Calculated properties

TiRuW2N4 in Amm2 by HSE06 => unit cell volume (Z = 2) 159.9 Å³
SnGe in F-43m by GFN1-xTB (tight binding) => unit cell volume (8 atoms) 226.2 Å³, volume per atom 28.27 Å³
CrNi5 in Cmmm by r2SCAN => unit cell volume 130.0 Å³, number of atoms in the cell 12, volume per atom 10.84 Å³
tetragonal FeSb2O4 in P4_2/m by r²SCAN+U => unit cell volume (Z = 4) 471.2 Å³
rhombohedral KTlCa2Br6 in R3 by PBEsol => unit cell volume (hexagonal axes, 30 atoms) 1019 Å³
Ruddlesden-Popper barium orthostannate by HSE06 => unit cell volume 228.9 Å³, number of formula units Z 2
hexagonal ordered Si0.5Sn0.5 in P6_3mc by PBEsol => unit cell volume 107.7 Å³, number of atoms in the cell 4, volume per atom 26.92 Å³
tetragonal TiRhNi2 in I4/mmm by LDA => unit cell volume 94.96 Å³, number of formula units Z 2